Simulation summary

cesium tetraperoxotantalate(V) in I$\bar{4}$2m, no. 121
functional: DFT (r2SCAN)
remark: signs depend on the cell's orientation
ionic contribution to the clamped EO tensor element r$_{63}$: 0.99 pm/V
ionic contribution to the clamped EO tensor element r$_{41}$: 0.04 pm/V

Sb2 Si1 Zn1 in I$\bar{4}$2d, no. 122
functional: r2SCAN+rVV10
max. phonon frequency: 362 cm^-1
highest LO phonon frequency at Γ: 348 cm^-1
⟨ω$_{ph}$⟩: 178 cm^-1
Debye temp. (from avg. phonon frequency): 341 K
maximum phonon gap: 114 cm^-1
zero-point energy (ZPE): 33.0 meV atom⁻¹

Sc5SbSe5, (100) film, about 12 Å thick (on the ordered crystal's own axes), with Al for the outermost Sc
functional: optB88-vdW
DOS within ~0.2 eV of E$_{F}$: 0.237 states/eV per atom

Al4 Co2 Cu1 Mo1 in R$\bar{3}$m, no. 166
functional: DFT (PBEsol)
589 nm reflectivity: 47.54 %
refractive index n (λ = 589 nm): 2.822
imaginary part of the refractive index at 589 nm: 2.628
refractive index n (λ = 193 nm): 1.937
imaginary part of the refractive index at 193 nm: 2.579

brookite (titanium(IV) oxide), O$_\text{i}$, in the growth regime where the defect forms most readily
functional: r2SCAN with HSE06 band edges
remark: further charges may be stable
ΔE$_{f}$(q = +1) with the Fermi energy at the VBM: 1.84 eV
ΔE$_{f}$(q = 0) with the Fermi energy at the VBM: 2.89 eV
ΔE$_{f}$(q = -1) with the Fermi energy at the VBM: 6.29 eV

Au1 Ca1 F6 in P$\bar{1}$, no. 2
functional: DFT (r2SCAN)
magnetic ordering temperature in the mean-field approximation: 105 K
paramagnetic Curie temperature θ$_{p}$: -105 K
magnon bandwidth W: 54 meV
maximum magnon velocity: 54 km s⁻¹

Ni7GaP2 in I4/mmm
functional: DFT (r2SCAN)
ε$_{2}$ at 0.5 eV excluding the intraband (Drude) term: 48
ε$_{2}$ at 0.75 eV excluding the intraband (Drude) term: 42
ε$_{2}$ at 1 eV excluding the intraband (Drude) term: 51
ε$_{2}$ at 1.25 eV excluding the intraband (Drude) term: 45
ε$_{2}$ at 1.5 eV excluding the intraband (Drude) term: 31
ε$_{2}$ at 2 eV excluding the intraband (Drude) term: 18

Ti2MnRh2AuGa2 in P-4m2
functional: hybrid DFT (HSE06)
calculated E$_{gap}$: 0.00 eV

Mn2 Ni3 Zn1 in P4/mmm, no. 123
functional: DFT (r2SCAN)
R(450 nm): 42 %
R(550 nm): 49 %
R(633 nm): 51 %
R(650 nm): 52 %

CrMoTe4 in P1
functional: r2SCAN+rVV10
monolayer thickness excluding van der Waals radii: 3.89 angstrom
bulk interlayer spacing: 6.53 angstrom
shortest interlayer contact: 3.63 angstrom

Ca2 F1 P1 in Pmmn, no. 59, biaxially strained by +1% in the (001) plane
functional: r2SCAN+D3(BJ)
mean atomic volume: 21.1 Å^3/atom

MnAuSi2 in P4/nmm
functional: DFT (r2SCAN)
total magnetic moment per atom: 0.03 μB per atom